Computed values

r²SCAN+U predicts that tetragonal CrMnCoO4 [P4_122] (at 600 K) has a frequency at which the normalised accumulated lattice thermal conductivity for 100 nm crystallites reaches 50% of 108 cm⁻¹ and a frequency at which the normalised accumulated lattice thermal conductivity for 100 nm crystallites reaches 90% of 290 cm⁻¹.

r2SCAN predicts that monoclinic Ti2PbO6 [C2/m] (at 300 K) has a frequency at which the normalised accumulated lattice thermal conductivity for 100 nm crystallites reaches 50% of 106 cm⁻¹ and a frequency at which the normalised accumulated lattice thermal conductivity for 100 nm crystallites reaches 90% of 400 cm⁻¹.